Calculated properties

When Sc12Ni5Pb (Immm) is calculated with DFT (r2SCAN), the unit cell volume (36 atoms) is 713.5 Å³ and the volume per atom is 19.82 Å³.
We ran r2SCAN+rVV10 on rhombohedral BiNaSe2 (No. 166) and found that its unit cell volume (hexagonal axes) is 316.7 Å³ and its number of formula units Z is 3.
We ran DFT (r2SCAN) on cubic InNi6Sc12 (No. 204) and found that its unit cell volume is 733.8 Å³, its number of atoms in the cell is 38 and its volume per atom is 19.31 Å³.
When tetragonal Au7Ru (No. 139) is calculated with HSE12s, the unit cell volume is 279.0 Å³ and the number of formula units Z is 2.
We ran DFT (LDA) on rhombohedral TlAsF6 (thallium(I) hexafluoroarsenate) (No. 148) and found that its unit cell volume (hexagonal axes, Z = 3) is 331.2 Å³.
When trigonal Al3Pt2 (No. 164) is calculated with DFT (PBE), the unit cell volume (Z = 1) is 81.50 Å³ and the volume per atom is 16.30 Å³.
When trigonal AlAs2In (No. 164) is calculated with DFT (r2SCAN), the unit cell volume is 82.81 Å³ and the number of formula units Z is 1.
We ran DFT (r2SCAN) on orthorhombic Be2IP (No. 33) and found that its unit cell volume is 320.0 Å³ and its number of formula units Z is 4.